Sc6MoO12 [No. 148] by QSGW with the vertex -> QP energy gap at the vertex-corrected QSGW level 4.95 eV, minimum direct band gap from QSGW with vertex corrections 5.05 eV
Ce3Os4Ge13 [No. 105] by DFT (r2SCAN) -> magnitude of the Ce spin magnetic moment with spin-orbit coupling 0.56 μB
Sr2In2Bi2Sb [No. 12] by r2SCAN+rVV10 (remark: metallic, and in good metals electrons carry most of the heat) -> Pugh's ductility index (B/G) 2.26, longitudinal speed of sound 2.79 km/s, transverse elastic wave velocity v_t 1.47 km/s, Debye velocity 1.64 km/s, Debye characteristic temperature 152 K, minimum lattice thermal conductivity 0.31 W/m·K
Cu3Co4O7 [No. 160] by hybrid DFT (HSE06) -> calculated E_g 2.18 eV